Computed values

| formula | space group | case | functional | result |
|---|---|---|---|---|
| CsKTi2O12I2 | C2 | - | PET-MAD-S 1.6+D3(BJ) (machine-learned potential) | volume 16.4 Å³ per atom |
| Sr5(AsO4)3(O2) | P63/m | - | r2SCAN meta-GGA | electrons per atom (filled shells, As 4s) 0.5; band centre from the Fermi level (filled shells, As 4s) -9.05 eV; electrons per atom (filled shells, As 4p) 1.2; band centre from the Fermi level (filled shells, As 4p) -5.62 eV; electrons per atom (filled shells, O 2p) 5.0; band centre from the Fermi level (filled shells, O 2p) -3.48 eV |
| AuRbI2 | P6_3/mmc | - | HSE06 hybrid DFT | calculated smallest direct gap 4.155 eV |
| PtSr3LiO6 | R-3c | - | r2SCAN meta-GGA | states at the Fermi level 0.50 per eV per atom |
| Sc4AsS3 | Cmmm | - | r2SCAN meta-GGA | shear modulus 61.7 GPa; Young's modulus 154 GPa; Poisson ratio 0.25; density 3.96 g/cm³; hydrostatic bulk modulus 101 GPa; universal anisotropy index 0.89 |
| Au2K4SbP | Amm2 | - | r²SCAN+rVV10 | energy above hull 7 meV/atom; cohesive energy 2.78 eV/atom; density 4.82 g/cm³; formation energy with spin-orbit coupling -0.569 eV/atom |
| Nb(110) on NaTaO3(120) (orthorhombic perovskite structure) | - | - | r²SCAN+rVV10 | spacing 1.27 Å |
| MnCs3Br5 | I4/mcm | - | r²SCAN+U+rVV10 | rms displacement at 298 K (Cs, c) 0.184 Å; rms displacement at 298 K (Cs, perpendicular to c) 0.168 Å; rms displacement at 298 K (Mn, c) 0.138 Å; rms displacement at 298 K (Mn, perpendicular to c) 0.168 Å; rms displacement at 298 K (Br, c) 0.187 Å; rms displacement at 298 K (Br, perpendicular to c) 0.187 Å |
| Cd4MgS3Te2(100) slab | I-4m2 | d_slab = 4.3 Å | AM05 | calculated smallest direct gap 1.845 eV |
| La2CrO6 | C2/c | - | r2SCAN meta-GGA | density 5.51 g/cm³; energy above competing phases -91 meV/atom; cohesive energy 6.19 eV/atom |
| TaTlBa2O6 | Fm-3m | uniaxial strain ∥ [001]: +1.6% | r2SCAN meta-GGA | lowest optical phonon at the zone centre (negative if imaginary) -96.26 cm⁻¹ |
| C7H6N2S | P2_1/m | - | r²SCAN+rVV10 | mean phonon frequency (C) 869 cm-1; mean phonon frequency (H) 1662 cm-1; mean phonon frequency (N) 775 cm-1; mean phonon frequency (S) 245 cm-1 |